Calculated properties

crystal, space group, system, theory, remark, result, experimental value
1T-silicon ditelluride, -, +2.4% (0001) biaxial strain, r²SCAN+rVV10, -, lowest zone-centre optic mode frequency (negative when imaginary) 78.06 cm^-1, -
MnNa3H7, Fmm2, -, r2SCAN meta-GGA, -, formation enthalpy -0.2 eV per atom, -
Zn5Au3Sr2, Ibam, (101) surface plane, r2SCAN meta-GGA, -, surface energy per unit area 0.8 J/m2, -
Co3SrB, Imma, -, DFT (PBEsol), without LO-TO splitting, highest optical phonon frequency at Γ 641 cm^-1, -
BiTl2Ag3O6, C2/m, "+1.6% (100) biaxial strain, out-of-plane dimension fixed", HSE06 hybrid DFT, -, calculated smallest direct gap 2.383 eV; E(ε) − E(0) 6.577 meV atom⁻¹; mean biaxial stress (tension positive) 3.735 GPa, -
NiAuBi3, C2/m, -, r2SCAN meta-GGA, -, shortest Ni–Ni bond length 2.65 Å; shortest Ni–Bi distance 2.72 Å; shortest Au–Bi distance 2.87 Å, -
"AgTaO3–La0.5Y0.5Al0.5Sc0.5O3 heterointerface, strained to AgTaO3 (001)", -, -, a dielectric-dependent hybrid+SOC, this method failed a lab check: barrier for electrons, CBM of La0.5Y0.5Al0.5Sc0.5O3 relative to AgTaO3 2.612 eV, -
AuBa2S3, Immm, -, r²SCAN+rVV10, -, real relative permittivity (n² − k²) at 633 nm 5.0; imaginary part of the relative permittivity at 633 nm 0.93, -
AuLaSrTe2S, Cmcm, -, r²SCAN+rVV10, -, shortest Au–S distance 2.63 Å; shortest Au–Te distance 2.76 Å; shortest La–S distance 2.93 Å; shortest Sr–S distance 3.05 Å, -
In3GaAlP5, Cm, -, r²SCAN+SOC, -, atomic volume 23 Å3/atom, -
CuRu3O12, R3c, -, r²SCAN+U, -, 3d orbital population per Cu atom (occupied states) 9.4; occupied Cu 3d band centre relative to the VBM -2.70 eV; 4d orbital population per Ru atom (occupied states) 5.1; occupied Ru 4d band centre relative to the VBM -7.35 eV; 2p orbital population per O atom (occupied states) 4.6; occupied O 2p band centre relative to the VBM -4.54 eV, -
glassy tin-oxygen (33.3 at.% Sn and 66.7 at.% O), -, "interstitial O (O_i), averaged over sites", HSE06 hybrid DFT, this method missed its lab check; a learned potential made the glass; only 3 of 6 sites gave a value; often inside a band, "vertical defect level above Ev, charge state +1 to 0 2.93 eV; vertical charge transition level below the CBM, charge +1 to 0 -0.61 eV", -
Al2Mo3GeSi3, I4mm, -, r²SCAN+rVV10, -, spectral width of the hyperbolic region 0.00 eV; chroma √(a*² + b*²) 4; lightness L* 70; color coordinate a* 2; b* value -3; minimum plasma energy over polarizations 2.20 eV, -
NbCu2KS4, Ama2, holes in the valence band, r²SCAN+SOC, -, "Seebeck coefficient (1e+18 cm⁻³ doping, 300 K) 647 μV/K; Seebeck coefficient (1e+19 cm⁻³ doping, 300 K) 450 μV/K; Seebeck coefficient (1e+20 cm⁻³ doping, 300 K) 261 μV/K; Seebeck coefficient (1e+21 cm⁻³ doping, 300 K) 96 μV/K", -
NbPb2ScO6, Amm2, -, PET-OMAD-S (machine-learned potential), -, atomic volume 14 Å3/atom, -
Zn4CdSeTe4, R3m, -, HSE06 hybrid DFT, -, lowest zone-centre optic mode frequency (negative when imaginary) 27.54 cm^-1, -
Zn3La, Cmcm, -, r2SCAN meta-GGA, -, atomic volume 20 Å3/atom, -
SnRhScMg, F-43m, -, r2SCAN meta-GGA, -, formation enthalpy -0.5 eV per atom, -
pyrophanite (MnTiO3), R-3, -, r²SCAN+U, -, formation enthalpy -2.8 eV per atom, "formation enthalpy = -1360.1 kJ/mol (pyrophanite, 298.15 K)"
uranium rhodium germanide, Pnma, -, r2SCAN meta-GGA, -, 4s orbital population per Ge atom (occupied states) 1.2; centre of gravity of the occupied Ge 4s states with respect to the Fermi energy -9.00 eV; 4p orbital population per Ge atom (occupied states) 2.6; centre of gravity of the occupied Ge 4p states with respect to the Fermi energy -3.04 eV, -
NiSrSiN, P4/nmm, "(100) surface plane, 7.5 Å slab", DFT (PBEsol), -, surface energy per unit area 1.4 J/m2, -
PtBi2AgO6, R3, -, r2SCAN meta-GGA, -, Ag-4d N(EF) per eV per Ag atom 0.21; Bi-6s N(EF) per eV per Bi atom 0.27; Bi-6p N(EF) per eV per Bi atom 0.071; Pt-5d N(EF) per eV per Pt atom 0.78; O-2p N(EF) per eV per O atom 0.44, -
NaUGeO5, C2/c, -, r²SCAN+U, -, conduction-band effective mass along c 2.3 m0; effective electron mass in the b direction 4.5 m0; effective mass of electrons normal to the (100) plane 6.9 m0, -
AlBiSr3O6, P21/c, -, r2SCAN meta-GGA, -, magnitude of the Al quadrupole coupling constant 10.7 MHz; highest NQR transition frequency for Al 3.18 MHz, -